Crystal  Space group  Case  experimental value  Functional  Remark  Result
Pt-Ag-Sn compound Pt<sub>7</sub>Ag<sub>8</sub>Sn  No. 166  -  -  r2SCAN  -  heat of formation -0.12 eV/atom
tantalum(IV) sulfide  -  free-standing 2D crystal  -  LDA  -  mean density of states in a window of roughly ±0.2 eV centred on E<sub>F</sub> 0.792 states/eV per atom
La-Mg-Co-Al compound La<sub>2</sub>Mg<sub>3</sub>Co<sub>2</sub>Al  No. 8  -  -  r2SCAN  -  (ρλ)_max (worst transport axis) 27.3 ×10⁻¹⁶ Ω m²
InAsP (P content 68.75%)–InGaAs (In content 56.25%) heterointerface (substrate: InP(001))  -  -  -  HSE06 with spin–orbit coupling  -  conduction band offset (In<sub>0.5625</sub>Ga<sub>0.4375</sub>As relative to InAs<sub>0.3125</sub>P<sub>0.6875</sub>) -0.176 eV; valence band offset (InAs<sub>0.3125</sub>P<sub>0.6875</sub> relative to In<sub>0.5625</sub>Ga<sub>0.4375</sub>As) -0.243 eV; calculated band gap of InAs<sub>0.3125</sub>P<sub>0.6875</sub> 1.020 eV; calculated band gap of In<sub>0.5625</sub>Ga<sub>0.4375</sub>As 0.601 eV
RbAgScBr5  C2/c  -  -  r2SCAN+rVV10  -  V<sub>zz</sub> at the Rb nucleus -3.31 ×10²¹ V/m²; EFG asymmetry parameter η at the Rb site 0.73; magnitude of e²qQ/h at the Rb site 10.7 MHz; Rb NQR frequency ν<sub>NQR</sub> (highest line) 5.79 MHz; V<sub>zz</sub> at the Ag nucleus 4.48 ×10²¹ V/m²; EFG asymmetry parameter η at the Ag site 0.77
V2RhC  P63/mmc  -  -  r2SCAN+DMFT at 600 K with a fixed double counting, paramagnetic  -  energy gap from paramagnetic DMFT 0.0 eV; DMFT mass enhancement 1.18; γ per formula unit (DMFT) 8.7 mJ/(mol K²); largest single-axis instantaneous local moment from dynamical mean-field theory 1.75 Bohr magnetons; maximum persistent local magnetic moment along one axis in the paramagnetic state (DMFT) 0.13 Bohr magnetons
Cd<sub>31</sub>SnSe<sub>24</sub>S<sub>8</sub> (100)  No. 1  -  -  r2SCAN  -  surface formation energy 0.31 J/m^2
barium orthotitanate  No. 139  -  Ba2TiO4 (P21/c): density 5.3 g/cm³ (pycnometric)  r2SCAN  -  shear modulus 57.8 GPa; Young's modulus of elasticity 148 GPa; Poisson's coefficient ν 0.28; ρ<sub>calc</sub> 5.99 g cm⁻³; hydrostatic bulk modulus 113 GPa; universal anisotropy index A^U 0.46
hafnium(IV) iodide  No. 15  point defect Sc<sub>Hf</sub>  -  r2SCAN+rVV10 with HSE06 band edges  further charges may be stable  emission FWHM at room temperature for electron capture in charge state 0 0.47 eV
Cu3Ag5  P4mm  -  -  r2SCAN  -  Im ε<sub>inter</sub> at ħω = 0.5 eV 23; Im ε<sub>inter</sub> at ħω = 0.75 eV 20; Im ε<sub>inter</sub> at ħω = 1 eV 5.9; Im ε<sub>inter</sub> at ħω = 1.25 eV 2.5; Im ε<sub>inter</sub> at ħω = 1.5 eV 1.4; Im ε<sub>inter</sub> at ħω = 2 eV 2.0
rocksalt potassium fluoride  -  under biaxial strain of -0.8% in the (111) plane  unstrained KF (Fm-3m): band gap 10.9 eV  DD-RSH-CAM  -  calculated direct gap E<sub>g</sub>,dir 12.52 eV
Cr-Mn compound Cr<sub>3</sub>Mn  No. 71  -  -  r2SCAN  -  color coordinate L* 70; redness (a*) 3; CIE 1976 b* coordinate -6; chroma in the CIE L*a*b* colour space 7
spinel ZnGa2O4  Fd-3m  Cl on O's site, in the growth that favours it most  -  r2SCAN with HSE06 band edges  further charges may be stable  formation energy at the VBM for charge state +1 -1.43 eV; formation energy at the VBM for charge state 0 2.94 eV
strontium indium arsenide Sr<sub>2</sub>InAs<sub>2</sub>  No. 36  -  -  r2SCAN+rVV10  -  (ρλ)_max (worst transport axis) 191 ×10⁻¹⁶ Ω m²
CuGa3As2Te2  P-4m2  -  -  r2SCAN+rVV10  -  m<sub>h</sub>* (ab plane) 0.31 m₀; hole effective mass along the c axis 0.63 m₀
thallium gallium chloride TlGa<sub>2</sub>Cl<sub>8</sub>  No. 12  -  -  HSE06  -  largest magnitude of the magnetisation integrated over one Tl-centred atomic sphere 0.29 Bohr magnetons
1T-hafnium disulphide  No. 164  point defect N<sub>S</sub>, growth conditions most conducive to defect formation  -  r2SCAN+rVV10 with HSE06 band edges  -  formation energy at the VBM for charge state +1 2.32 eV; formation energy at the VBM for charge state 0 1.98 eV; formation energy at the VBM for charge state -1 2.01 eV
Ba-La-Co compound BaLa<sub>2</sub>Co  No. 164  -  -  r2SCAN  -  V/N 37.0 A^3/atom
actinium trichloride  No. 176  point defect Zr<sub>Ac</sub>  -  r2SCAN+rVV10 with HSE06 band edges  -  (0/+) donor level above the valence band 3.47 eV; donor ionization energy (0/+) 2.91 eV; acceptor ionization energy (−/0) 5.01 eV; (−/0) acceptor level below the conduction band 1.36 eV; (2−/−) double acceptor level above the valence band 6.01 eV; (2−/−) double acceptor level below the conduction band 0.37 eV
BeO(10-10)/Rb<sub>2</sub>PtC<sub>2</sub>(11-20) heterostructure, lattice match 2  -  -  -  r2SCAN+rVV10 with HSE06 band edges  -  valence band offset (BeO relative to Rb<sub>2</sub>PtC<sub>2</sub>) -4.37 eV; conduction band offset (BeO relative to Rb<sub>2</sub>PtC<sub>2</sub>) 3.74 eV
Cu2MgO4  Imma  -  -  r2SCAN+U  -  ρ<sub>calc</sub> 5.13 g cm⁻³; decomposition energy ΔE<sub>d</sub> (compound minus competing phases) 170 meV atom⁻¹; D(E<sub>F</sub>) 0.14 per eV per atom
rubidium platinum telluride RbPt<sub>2</sub>Te<sub>3</sub>  No. 166  -  -  r2SCAN+rVV10 shifted to the HSE06 gap  -  ordinary index n<sub>o</sub> at 589 nm (E ⊥ c) 4.04; refractive index n in the crystallographic c direction at λ = 589 nm 2.86
Rb<sub>3</sub>MgGe<sub>2</sub>Br<sub>9</sub>  No. 164  -  -  HSE06  -  calculated direct band gap 2.57 eV; calculated energy gap including spin-orbit interaction 2.48 eV
lithium strontium antimonide LiSrSb  No. 62  (101) surface plane  -  r2SCAN  -  surface formation energy 0.67 J/m^2